DFT results

| Formula | Symmetry | System | Theory | Remark | Result |
|---|---|---|---|---|---|
| FeCoPt3 | P21/m | - | r²SCAN | - | bare plasma frequency ωpl 4.52 eV; √⟨v_F²⟩ 5.15 ×10⁵ m/s; bulk resistivity × electron mean free path 15.4 ×10⁻¹⁶ Ω m²; ħω_p,min 4.20 eV; largest intraband plasma frequency 4.72 eV; resistivity–mean free path product along the best axis 14.2 ×10⁻¹⁶ Ω m² |
| CsAgGeF6 | #149 | - | r2SCAN shifted to the HSE06 gap | - | long-wavelength index of refraction 1.42; high-frequency relative permittivity 2.01; n at 589 nm 1.42; double refraction at long wavelengths 0.005; 589 nm birefringence 0.005; reciprocal dispersive power 81 |
| Rb2AgNbSe4 (rubidium silver niobium selenide) | #70 | - | r2SCAN and r2SCAN+rVV10 | - | highest infrared-active longitudinal optical mode frequency 325 1/cm |
| trigonal PtSe2(0001)/cubic BaS(100) | - | - | r2SCAN+rVV10 | this method failed a lab check: work of separation | work of separation (WoS) 0.422 J/m^2 |
| ZrFe4B2 (zirconium iron boride) | #136 | - | r²SCAN | - | ρλ product along the least favorable axis 13.0 ×10⁻¹⁶ Ω m²; spin polarisation of the current 44 % |
| Ba2InSbSe5 | #36 | electrons | r2SCAN + spin-orbit coupling | - | maximum PF/τ at 300 K 6.7 ×10¹⁰ W/(m K² s); maximum PF/τ at 600 K 18 ×10¹⁰ W/(m K² s); maximum PF/τ at 900 K 28 ×10¹⁰ W/(m K² s) |
| Sr2LaYAg2Se6 | #8 | on the lattice of Sr2YLuAg2Se6 | HISS+SOC | - | calculated smallest valence-to-conduction band gap at the same k-point 1.657 eV |
| VMo3Au2 | P1 | on the lattice of Nb3VAu2 | r²SCAN | - | D(E) averaged from about 0.2 eV below to about 0.2 eV above EF 0.700 states/eV per atom |
| Ti2MnNiRh2Al2 | #115 | - | r²SCAN | metallic, and in good metals electrons carry most of the heat | Pugh's ratio B/G 2.00; longitudinal sound velocity 6.73 km/s; transverse speed of sound 3.69 km/s; mean sound speed 4.11 km/s; Debye temperature (ΘD) 517 K; minimum lattice thermal conductivity 1.4 W m⁻¹ K⁻¹ |
| intermetallic SrAg6Al6 | #71 | - | r²SCAN | - | Ag 4d orbital occupancy per atom 9.8; EF-referenced center of mass of the occupied Ag 4d partial DOS -5.55 eV; Al 3p orbital occupancy per atom 2.6; EF-referenced center of mass of the occupied Al 3p partial DOS -3.76 eV |
| stannite Cu2HgSiTe4 | I-42m | - | r2SCAN+rVV10 | - | phonon thermal conductivity κph in the direction where it is highest, from the Boltzmann equation with r2SCAN at 300 K 2.81 W m⁻¹ K⁻¹ |
| CrNbCN | #123 | +1.6% biaxial strain in the (001) plane | GGA-PBEsol | - | strain along the (001) plane normal -0.526 % |
| Sr3P4 (strontium phosphide) | #43 | - | r2SCAN+rVV10 and r2SCAN | - | 44 component of the elastic stiffness tensor in Voigt notation 31.9 GPa; 55 component of the elastic stiffness tensor in Voigt notation 28.0 GPa; 66 component of the elastic stiffness tensor in Voigt notation 33.2 GPa |
| Ta2Se9 (tantalum selenide) | #2 | - | r2SCAN+rVV10 | - | electron effective mass at 12° from the a axis 0.63 mₑ; electron effective mass at 12° from the normal to the ac plane 2.3 mₑ; effective mass of electrons at an angle of 5° to the crystallographic c axis 5.5 mₑ |
| Fr2TlGaCl6 (francium thallium gallium chloride) | #225 | on the lattice of Fr2TlInCl6 | HSE | - | calculated energy band gap 3.88 eV |
| RbMnSn2Cl8 (rubidium manganese tin chloride) | #2 | - | r2SCAN+U+rVV10 | - | energy above the convex hull 122 meV per atom; volumetric mass density 3.38 g cm⁻³; formation energy E_f calculated with spin–orbit coupling (SOC) -1.370 eV atom⁻¹ |
| Ca2Pd4ZnSi3 (calcium palladium zinc silicide) | #115 | - | r²SCAN | - | ΔHf -0.76 eV atom⁻¹ |
| In2Ti9N8 | P-3m1 | spin-orbit: if heavy | r²SCAN | - | logarithmic average phonon frequency ω_log in r2SCAN, including any spin-orbit correction 32.3 meV; London magnetic penetration depth of the defect-free crystal (r2SCAN plus any SOC correction) 74 nm; intrinsic coherence length ξ0 (r²SCAN, SOC-corrected where applicable) 34 nm; relative width of the superconducting gap distribution on the Fermi surface in r2SCAN, with any spin-orbit coupling correction 48 %; λ × mean-squared phonon energy from r2SCAN (SOC correction included, if any) 1091 meV²; clean-limit depairing current density 54 MA/cm² |
| TbTaO4 | P2/c | - | r²SCAN | - | principal EFG component Vzz at the Ta site -29.7 ×10²¹ V/m²; Ta-site field-gradient asymmetry parameter 0.23; Ta NQCC (absolute value) 2279 MHz; highest Ta NQR frequency 486 MHz |
| Ba4Hf3O10 | I4/mmm | V on Hf's site, site 4e at 0 0 0.14 | r2SCAN with HSE06 band edges | - | no-phonon line energy for electron trapping by the defect in charge state +1 2.97 eV; Franck–Condon relaxation energy on electron trapping by the +1 charge state 0.90 eV; mean phonon energy Eph for capture of an electron by the +1 charge state 72 meV; Huang–Rhys factor (lower bound) for electron capture in the +1 charge state 12.5; PL band maximum ħω_max for radiative capture of a CBM electron in charge state +1 2.07 eV |
| MgPt6B3 (magnesium platinum boride) | #8 | - | r²SCAN | - | imaginary part of the interband dielectric function at 0.5 eV 57; imaginary part of the interband dielectric function at 0.75 eV 56; imaginary part of the interband dielectric function at 1 eV 53; imaginary part of the interband dielectric function at 1.25 eV 45; imaginary part of the interband dielectric function at 1.5 eV 37; imaginary part of the interband dielectric function at 2 eV 23 |
| intermetallic Ti5WAl4 | #123 | - | r²SCAN | - | first-neighbor distance r(Ti–Al) 2.74 Å; first-neighbor distance r(Ti–W) 2.74 Å |
| CdI2-type magnesium iodide | - | - | r2SCAN shifted to the HSE06 gap + spin-orbit coupling | - | n⊥c (λ = 589 nm) 2.15; refractive index along the c axis at 589 nm 2.11 |
| Ag6TlSe (silver thallium selenide) | #63 | - | r2SCAN+rVV10 | - | shear modulus μ 16 GPa; modulus of elasticity 43 GPa |
| intermetallic Y2MnNi3Ga4 | #115 | neutral nickel monovacancy (5-fold site), 30-atom cell, from the pure elements | r2SCAN+rVV10 | doubtful: it includes the strain energy of another functional's geometry | defect formation enthalpy ΔHf 0.96 eV |
| Ni3ZnB2 | C2/m | - | r²SCAN | - | 11 component of the elastic stiffness tensor in Voigt notation 390 GPa; 12 component of the elastic stiffness tensor in Voigt notation 185 GPa; 13 component of the elastic stiffness tensor in Voigt notation 121 GPa; 22 component of the elastic stiffness tensor in Voigt notation 276 GPa; 23 component of the elastic stiffness tensor in Voigt notation 170 GPa; 33 component of the elastic stiffness tensor in Voigt notation 334 GPa |
| double perovskite Ba2CaIrO6 | - | - | r²SCAN | - | energy above the convex hull 0.0 meV per atom; cohesive energy per atom 5.43 eV atom⁻¹; volumetric mass density 6.83 g cm⁻³; formation energy E_f calculated with spin–orbit coupling (SOC) -2.401 eV atom⁻¹ |
| intermetallic NiCu5Zn4 | #123 | - | r²SCAN | - | unscreened intraband plasma energy 7.78 eV; minimum unscreened plasma energy over polarizations 7.55 eV; lowest bulk plasmon energy 13.51 eV; plasmonic quality factor −ε1/ε2 at 633 nm 2.1; solar absorptance of an opaque sample 21 %; fraction of daylight transmitted by a 10-nm-thick film 40 % |
| ZnSiN2 | I-42d | - | HSE | - | Debye temperature from elastic wave velocities 777.9 K |
| Y2Te (yttrium telluride) | #12 | - | r2SCAN+rVV10 | - | shear modulus μ 31.9 GPa; modulus of elasticity 80.8 GPa; lateral contraction ratio ν 0.27; volumetric mass density 5.80 g cm⁻³; bulk modulus of elasticity 57.4 GPa; universal elastic anisotropy index 1.2 |
| Ba3Ru2O7 | I4/mmm | - | r²SCAN | - | elongation of the equilibrium morphology 1; Wulff shape flatness 1.986; relative area of the most exposed facet family in the Wulff construction 51 %; area-weighted mean surface energy from the Wulff construction 0.71 J/m^2; E_form (5 nm NP) -2.099 eV atom⁻¹; equilibrium crystal shape (ECS) sphericity Ψ 0.81 |
| La2SbTe | #166 | - | SevenNet-l3i5 (machine-learned potential) | - | Voigt–Reuss–Hill shear modulus 20.68 GPa; Young's modulus (Voigt–Reuss–Hill average) 54.52 GPa; single-crystal elastic constant C11 77.28 GPa; single-crystal elastic constant C12 29.92 GPa; single-crystal elastic constant C13 43.21 GPa; single-crystal elastic constant C33 62.73 GPa |